Computed values

compound, symmetry, system, functional, result
intermetallic Ni2AuIn2, P3m1, -, PBEsol+DMFT, Sommerfeld parameter γ 7.225 mJ/(mol K²)
MnLa6Ge2S14, P3, -, r²SCAN, constant-volume heat capacity at 50 K 150 J/(mol K); constant-volume heat capacity at 100 K 331 J/(mol K); constant-volume heat capacity at 200 K 481 J/(mol K); constant-volume heat capacity at 298 K 527 J/(mol K); constant-volume heat capacity at 600 K 561 J/(mol K); constant-volume heat capacity at 1000 K 568 J/(mol K)
scandium nickel boride ScNi3B2, Imma, -, r²SCAN, ΔE_hull 0.0 meV per atom; cohesive energy 5.62 eV/atom; DOS(E_F) 0.55 per eV per atom; band value of the electronic specific heat coefficient 7.80 mJ/(mol K²); mass per unit volume 6.62 g/cm3
CoMn7P12O48, P1, -, r2SCAN+U, ΔE_hull 102 meV per atom; DOS(E_F) 0.26 per eV per atom; band value of the electronic specific heat coefficient 42.2 mJ/(mol K²); mass per unit volume 3.36 g/cm3
titanium niobium telluride Ti4NbTe8, Cm, "double counting: fixed, bands: pbesol, kelvin: 600", PBEsol+DMFT at 600 K with a fixed double counting, magnetic-ion PDOS normalized to the total DOS at the poorer DMFT gap edge (0 when the gap is absent or determined by a wide band) 0.00 %; electronic heat capacity coefficient by DMFT 26.1 mJ/(mol K²)
intermetallic LiPd2Ni9, P-3m1, -, PBEsol+DMFT, Sommerfeld parameter γ 252.1 mJ/(mol K²)
intermetallic YMnPt6, P4/mmm, -, r²SCAN, ΔE_hull 24 meV per atom; cohesive energy 5.94 eV/atom; DOS(E_F) 0.83 per eV per atom; band value of the electronic specific heat coefficient 15.60 mJ/(mol K²); mass per unit volume 16.93 g/cm3; ΔE_f with SOC -0.725 eV/atom
sodium iron osmium oxide Na2FeOsO6, C2/m, -, r2SCAN+U, ΔE_hull 13 meV per atom; DOS(E_F) 0.22 per eV per atom; band value of the electronic specific heat coefficient 5.2 mJ/(mol K²); mass per unit volume 5.88 g/cm3; ΔE_f with SOC -1.584 eV/atom